Computed values

Crystal  Space group  Method  Electron DOS mass m$_{de}$ [mₑ]  CB effective density of states at 300 K [per cm³]  Energy separation to the next conduction band [eV]  m$_{h}$* [mₑ]  m$_{h}$* (DOS) [mₑ]  Effective valence band density of states (300 K) [per cm³]
Rb2TiI4Br2  C2/m  r2SCAN+rVV10  5.5  3.2e+20  0.07  1.4  3.3  1.5e+20